HgBeSe₂ (space group I4̄2d) was studied in HSE06, where its unit cell volume (Z = 4) equals 356.3 Å³. Within vdW-DF2, orthorhombic CaTiO3 (space group Pnma) is found to have a unit cell volume of 237.2 Å³ and a number of atoms in the cell of 20. Within r2SCAN, Ta₄AlGa (space group I422) is found to have a unit cell volume of 202.7 Å³, a number of formula units Z of 2 and a volume per atom of 16.89 Å³. Within r2SCAN+rVV10, CsPd₃Tl₂ (space group P3̄m1) is found to have a unit cell volume (Z = 1) of 158.2 Å³ and a volume per atom of 26.36 Å³. Within r2SCAN, K₂I₃Cl (space group P1̄) is found to have a unit cell volume of 545.5 Å³ and a number of formula units Z of 2. Within PET-OMat-S (machine-learned potential), Ga₃Al₂Bi₅ (space group C2) is found to have a unit cell volume of 676.2 Å³, a number of formula units Z of 2 and a volume per atom of 33.81 Å³. Within SevenNet-l3i5 (machine-learned potential), ordered PbS₀.₇₅Se₀.₂₅ (space group R3̄m) is found to have a unit cell volume (hexagonal axes) of 668.3 Å³ and a number of atoms in the cell of 24. Ho3ScO6 (space group R-3) was studied in r2SCAN, where its unit cell volume (hexagonal axes) equals 831.6 Å³ and its number of formula units Z equals 6.